First-principles data

AgBiCr2O8 [I-4], interstitial O, in equilibrium with the phases into which the crystal would decompose; r2SCAN with HSE06 band edges (remark: By its imaginary polar vibration the perfect crystal would distort at 0 K, and these numbers are for the undistorted form); E_form (EF at midgap) 2.33 eV
PtGeSe [Pca2_1], substitutional antimony on the selenium site, at the defect's most favorable μ limit; r2SCAN with HSE06 band edges; E_form (EF at midgap) 0.87 eV
CdMgO2 [Cm], substitutional lithium on the magnesium site, at (0, 0, 0) on Wyckoff site 2a, growth optimized to form this defect; r2SCAN with HSE06 band edges; E_form (EF at midgap) 1.24 eV
strontium nitrate [Pa-3], substitutional barium on the strontium site, in equilibrium with the competing phases the host would decompose into; r2SCAN with HSE06 band edges; E_form (EF at midgap) 0.23 eV